DFT results

With DFT-r2SCAN, we obtain for CdZn4Se4Te [Imm2] a mean electron mass of 0.11 m_e.
With r2SCAN with the coupling to phonons, we obtain for perovskite LaPdO₃ a Sommerfeld coefficient γ in r2SCAN, with any correction for spin-orbit coupling of 7.51 mJ/(mol K²).
With PBEsol+D3, we obtain for BeMgSe<sub>2</sub> [#122] a mean electron mass of 0.33 m_e.
Calculations on high-temperature BaGeO<sub>3</sub> with DFT-r2SCAN yield a percent change of axes for 1 percent of volume (a) of 0.28, a percent change of axes for 1 percent of volume (b) of 0.27 and a percent change of axes for 1 percent of volume (c) of 0.45.
Calculations on LiSbO2 [P4/nmm] with DFT (LDA) (remark: doubtful: it includes the strain energy of another functional's geometry) yield an energy of formation of -1.69 eV/atom.
Calculations on Tb2Sn2O7 [Fd-3m] with r2SCANh yield an energy of formation of -2.87 eV/atom.
With r2SCAN+U, we obtain for CrVO4-type VPO<sub>4</sub> an electron density of states mass of 3.7 m_e, an effective density of conduction states at 300 K of 1.8e+20 per cm³, a distance to the next conduction band of its spin of 0.19 eV, a hole mass of 7.5 m_e, a hole density of states mass of 9.7 m_e and an effective density of valence states at 300 K of 7.6e+20 per cm³.
With r2SCAN and HSE06, we obtain for Tb<sub>3</sub>ReO<sub>7</sub> [#38] (remark: signs depend on the cell's orientation) a piezoelectric strain coefficient (d15) of 2.4 pC/N, a piezoelectric strain coefficient (d24) of -9.0 pC/N, a piezoelectric strain coefficient (d31) of 3.6 pC/N, a piezoelectric strain coefficient (d32) of 1.6 pC/N and a piezoelectric strain coefficient (d33) of -13.7 pC/N.
With PET-OMAD-S (machine-learned potential), we obtain for BaAg<sub>2</sub>InSe<sub>4</sub> [#121] a volume of 26.4 Å³/atom.
With DFT-r2SCAN, we obtain for a Hf<sub>3</sub>Os gate on amorphous ZrO<sub>2</sub> (remark: a learned potential made the glass; this method failed a lab check: effective work function on HfO₂) an effective work function of 3.709 eV.
With DFT-r2SCAN, we obtain for NaAgZn<sub>2</sub>F<sub>6</sub> [#15] a mean Bader basin volume (Na) of 7.7 Å³, a mean Bader basin volume (Ag) of 19.6 Å³, a mean Bader basin volume (Zn) of 9.8 Å³ and a mean Bader basin volume (F) of 14.1 Å³.
Calculations on Mg(OH)F [#62] with DFT-r2SCAN yield a bulk modulus of 75 GPa.